Computed values

According to r²SCAN, Mn6CoRu (space group Cmmm, no. 65) has a convex hull distance ΔE_hull of 23 meV per atom, an atomisation energy per atom of 3.94 eV/atom, a DOS at the Fermi level of 0.35 per eV per atom, an unrenormalised electronic heat capacity coefficient of 6.56 mJ/(mol K²) and a calculated density of 7.55 g/cm3.
According to r²SCAN, Ba3Zn4In2 (space group C2/m, no. 12) has a convex hull distance ΔE_hull of 72 meV per atom, an atomisation energy per atom of 2.19 eV/atom, a DOS at the Fermi level of 0.74 per eV per atom, an unrenormalised electronic heat capacity coefficient of 15.57 mJ/(mol K²) and a calculated density of 5.59 g/cm3.
According to r²SCAN, LaIr2P (space group P6222) has a convex hull distance ΔE_hull of 0.0 meV per atom, an atomisation energy per atom of 6.49 eV/atom, a DOS at the Fermi level of 0.25 per eV per atom, an unrenormalised electronic heat capacity coefficient of 2.36 mJ/(mol K²), a calculated density of 12.23 g/cm3 and a formation enthalpy with spin-orbit coupling of -1.079 eV/atom.
According to r²SCAN, Mg5Pd4Sn (space group P4/mmm, no. 123) has a convex hull distance ΔE_hull of 23 meV per atom, an atomisation energy per atom of 3.42 eV/atom, a DOS at the Fermi level of 0.33 per eV per atom, an unrenormalised electronic heat capacity coefficient of 7.9 mJ/(mol K²), a calculated density of 6.42 g/cm3 and a formation enthalpy with spin-orbit coupling of -0.598 eV/atom.
According to r²SCAN, Ba2In3Ge (space group Cm, no. 8) has a convex hull distance ΔE_hull of 70 meV per atom, an atomisation energy per atom of 3.10 eV/atom, a DOS at the Fermi level of 0.39 per eV per atom, an unrenormalised electronic heat capacity coefficient of 5.46 mJ/(mol K²) and a calculated density of 6.04 g/cm3.
According to r²SCAN, Zr3AlCN (space group P-3m1, no. 164) has a convex hull distance ΔE_hull of 74 meV per atom, an atomisation energy per atom of 6.65 eV/atom, a DOS at the Fermi level of 0.38 per eV per atom, an unrenormalised electronic heat capacity coefficient of 5.34 mJ/(mol K²) and a calculated density of 5.85 g/cm3.
At the r²SCAN level, Ti2MoP2 (space group P4/mbm, no. 127) shows a convex hull distance ΔE_hull of 105 meV per atom, an atomisation energy per atom of 5.37 eV/atom, a DOS at the Fermi level of 0.52 per eV per atom, an unrenormalised electronic heat capacity coefficient of 6.15 mJ/(mol K²) and a calculated density of 5.97 g/cm3.
At the r²SCAN level, Co2MoGa (space group Fm-3m, no. 225) shows a convex hull distance ΔE_hull of 49 meV per atom, an atomisation energy per atom of 4.56 eV/atom, a DOS at the Fermi level of 0.67 per eV per atom, an unrenormalised electronic heat capacity coefficient of 6.28 mJ/(mol K²) and a calculated density of 9.37 g/cm3.
According to r²SCAN, Sc4Cu2Ga5 (space group P2/m, no. 10) has a convex hull distance ΔE_hull of 121 meV per atom, an atomisation energy per atom of 3.96 eV/atom, a DOS at the Fermi level of 0.64 per eV per atom, an unrenormalised electronic heat capacity coefficient of 16.6 mJ/(mol K²) and a calculated density of 5.67 g/cm3.
At the r²SCAN level, Sc6ZrS8 (space group Fm-3m, no. 225) shows a convex hull distance ΔE_hull of 38 meV per atom, an atomisation energy per atom of 5.68 eV/atom, a DOS at the Fermi level of 0.48 per eV per atom, an unrenormalised electronic heat capacity coefficient of 16.9 mJ/(mol K²) and a calculated density of 3.67 g/cm3.
At the r²SCAN+rVV10 level, TlAg3Br6Cl2 (space group C2/m) shows a convex hull distance ΔE_hull of 35 meV per atom, an atomisation energy per atom of 2.42 eV/atom, a DOS at the Fermi level of 0.73 per eV per atom, an unrenormalised electronic heat capacity coefficient of 20.6 mJ/(mol K²), a calculated density of 5.56 g/cm3 and a formation enthalpy with spin-orbit coupling of -0.464 eV/atom.
At the r²SCAN level, Ca2Zn3In (space group Fmmm, no. 69) shows a convex hull distance ΔE_hull of 34 meV per atom, an atomisation energy per atom of 2.19 eV/atom, a DOS at the Fermi level of 0.51 per eV per atom, an unrenormalised electronic heat capacity coefficient of 7.26 mJ/(mol K²) and a calculated density of 4.77 g/cm3.
According to r²SCAN, Eu6TaO12 (space group R-3, no. 148) has a convex hull distance ΔE_hull of 0.0 meV per atom, an atomisation energy per atom of 6.04 eV/atom, a DOS at the Fermi level of 0.48 per eV per atom, an unrenormalised electronic heat capacity coefficient of 21.7 mJ/(mol K²), a calculated density of 7.91 g/cm3 and a formation enthalpy with spin-orbit coupling of -3.161 eV/atom.
At the r²SCAN level, YNiGa2 (space group Cmcm, no. 63) shows a convex hull distance ΔE_hull of 14 meV per atom, an atomisation energy per atom of 4.31 eV/atom, a DOS at the Fermi level of 0.35 per eV per atom, an unrenormalised electronic heat capacity coefficient of 3.32 mJ/(mol K²) and a calculated density of 6.95 g/cm3.
At the r²SCAN level, Pd2Pt3Zn (space group Fddd, no. 70) shows a convex hull distance ΔE_hull of 0.0 meV per atom, an atomisation energy per atom of 4.73 eV/atom, a DOS at the Fermi level of 1.10 per eV per atom, an unrenormalised electronic heat capacity coefficient of 15.54 mJ/(mol K²), a calculated density of 16.11 g/cm3 and a formation enthalpy with spin-orbit coupling of -0.268 eV/atom.
According to r²SCAN+rVV10, NiInHfTe3 (space group P21/m) has a convex hull distance ΔE_hull of 143 meV per atom, an atomisation energy per atom of 4.17 eV/atom, a DOS at the Fermi level of 0.43 per eV per atom, an unrenormalised electronic heat capacity coefficient of 6.12 mJ/(mol K²), a calculated density of 7.54 g/cm3 and a formation enthalpy with spin-orbit coupling of -0.537 eV/atom.